r²SCAN+rVV10 gives KTiVO₅ [P2₁/c, no. 14] a conventional cell volume (Z = 4) of 441.9 Å³.